DFT results

When NiRh₂ in I4/mmm is calculated with r2SCAN, the conventional cell volume (6 atoms) is 77.64 Å³.

We ran HSEsol on AlCoMoRh₅ in Pmmm and found that its cell volume V is 103.3 Å³ and its number of atoms in the cell is 8.